rhombohedral ZrPbO$_{3}$ in R$\bar{3}$c by TM => volume of the conventional unit cell (hexagonal axes, 30 atoms) 425.6 Å³
monoclinic GaInCs$_{2}$Se$_{4}$ in C2 by r2SCAN+D4 => volume of the conventional unit cell (16 atoms) 572.3 Å³
cubic Mo$_{3}$As in Pm$\bar{3}$n by SevenNet-0 (machine-learned potential) => volume of the conventional unit cell (Z = 2) 122.0 Å³
orthorhombic Al$_{3}$Mg in Cmmm by WC => volume of the conventional unit cell (Z = 2) 141.5 Å³
hexagonal ZnKAs in P6$_{3}$/mmc by LDA => volume of the conventional unit cell (6 atoms) 145.7 Å³
monoclinic Bi$_{4}$InAlSe$_{8}$ in P2/m by MACE-MPA-0 (machine-learned potential) => volume of the conventional unit cell 392.8 Å³, number of atoms in the cell 14
trigonal OsNb$_{2}$ in P$\bar{3}$m1 by MACE-MPA-0 (machine-learned potential) => volume of the conventional unit cell 50.01 Å³, number of atoms in the cell 3, volume per atom 16.67 Å³
MgCdBe2Se4 in P3m1 by PBEsol => volume of the conventional unit cell 173.9 Å³, number of formula units Z 1
K3Na5Ti4O12 in P1 by r2SCAN+rVV10 => volume of the conventional unit cell 331.7 Å³, number of formula units Z 1
tetragonal PbNbSn$_{2}$O$_{6}$ in P4mm by PBEsol => volume of the conventional unit cell (10 atoms) 144.6 Å³, volume per atom 14.46 Å³
Lu2MgZrN4 in I4/mmm by r2SCAN => volume of the conventional unit cell 199.0 Å³, number of atoms in the cell 16
triclinic NBrCl in P$\bar{1}$ by r2SCAN+D3(BJ) => volume of the conventional unit cell (Z = 2) 163.1 Å³
AlN by r2SCAN+D4 => volume of the conventional unit cell (Z = 2) 41.28 Å³
monoclinic CrCu$_{3}$F$_{8}$ in C2 by r2SCAN+U => volume of the conventional unit cell 311.3 Å³, number of formula units Z 2
tetragonal Rh$_{2}$ScSi$_{2}$ in I4/mmm by r2SCAN => volume of the conventional unit cell 153.9 Å³, number of formula units Z 2, volume per atom 15.39 Å³
TiVCrAl in F-43m by r2SCAN+rVV10 => volume of the conventional unit cell (Z = 4) 237.3 Å³